Calculated properties

When NbLaS4 in Pnna, No. 52 is calculated with r2SCAN+rVV10, the total spin moment is 0.00 μB/formula unit. When Pt3V in P63/mmc, No. 194 is calculated with r2SCAN, the net moment per formula unit is 0.00 μB. When CoCu7 in I4/mmm, No. 139 is calculated with optB88-vdW, the net moment is 0.00 μB/formula unit. We ran r2SCAN on Ga4CuMn2 in I4/mmm, No. 139 and found that its total magnetic moment is 6.03 μB per formula unit.